Calculations on LaIrNi (Imma) with DFT (LDA) yield a ΔEf of -0.58 eV/atom. With r²SCAN+rVV10, we obtain for TiP-type HfAs a volume per atom of 19.6 Å³/atom. With hybrid DFT (HSE06), we obtain for ReCuF₆ (Cc) a computed Eg^dir of 2.19 eV. With DFT (r2SCAN), we obtain for ScZrRu2 (P4/mmm) a single-crystal elastic constant C11 of 336 GPa, a single-crystal elastic constant C12 of 96.1 GPa, a single-crystal elastic constant C13 of 92.9 GPa, a single-crystal elastic constant C33 of 324 GPa, a single-crystal elastic constant C44 of 62.7 GPa and a single-crystal elastic constant C66 of 68.5 GPa. Calculations on 12R-PbI₂ with r²SCAN shifted to the HSE06 gap with spin–orbit coupling yield a computed excess of the optical onset over the energy gap of 0.05 eV, a direct optical absorption onset E_onset at 10 μm⁻¹ of 2.67 eV, a 589 nm absorption coefficient due to k-conserving transitions of 0.86 per μm and a limiting efficiency of a 0.5-micrometre-thick solar cell based on the direct absorption spectrum of 19.5 %. With r²SCAN+rVV10, we obtain for SbCl₄F (I4̄) an effective mass of conduction electrons within the a–b plane of 1.0 m₀ and a me* along c of 0.40 m₀. With hybrid DFT (HSE06), we obtain for ZnCuAgSiTe₄ (I4̄) a computed electronic band gap of 1.60 eV. Calculations on Cd₂Cs₂O₃ (P2₁/c) with r²SCAN shifted to the HSE06 gap yield a computed excess of the optical onset over the energy gap of 0.08 eV, a direct optical absorption onset E_onset at 10 μm⁻¹ of 3.23 eV, a 589 nm absorption coefficient due to k-conserving transitions of 0.00 per μm and a limiting efficiency of a 0.5-micrometre-thick solar cell based on the direct absorption spectrum of 18.2 %. Calculations on orthorhombic YGe (111) on a hexagonal Ru (0001) substrate, lattice match 3 with r²SCAN+rVV10 yield a W_sep of 3.48 J m-2, a shortest distance across the interface of 2.44 Å and a Φ(YGe) − Φ(Ru) of -1.40 eV. Calculations on a Li_Sr center in Sr₂BaF₆ (I4/mmm) with r²SCAN with HSE06 band edges (remark: further charges may be stable) yield an E_ZPL (electron capture, initial charge 0) of 5.91 eV, a Franck-Condon shift dFC for capture of an electron by a center of charge 0 of 2.88 eV, a mean phonon energy ħω for electron capture at q = 0 of 44 meV, a lower bound on the Huang–Rhys factor S for electron capture in charge state 0 of 64.8, a classical energy barrier to non-radiative electron capture by the defect in charge state 0 of 0.80 eV and an Eem (radiative e⁻ capture, initial charge 0) of 3.03 eV. Calculations on Sr2CoGa3 (P63/mmc) with DFT (r2SCAN) yield a magnitude of e²qQ/h at the Co site of 35.2 MHz, a highest pure quadrupole resonance frequency of cobalt of 7.52 MHz, a principal EFG component Vzz at the Ga site of -7.07 ×10²¹ V/m², an electric field gradient asymmetry η at the gallium nucleus of 0.04, a magnitude of e²qQ/h at the Ga site of 29.2 MHz and a highest pure quadrupole resonance frequency of gallium of 14.6 MHz. Calculations on an Inᵢ center in AlIn₂N₃ (Cmc2₁) (chemical potentials set by the host's decomposition products) with r²SCAN with HSE06 band edges (remark: further charges may be stable) yield a defect formation energy E^f for a mid-gap Fermi level of 3.90 eV.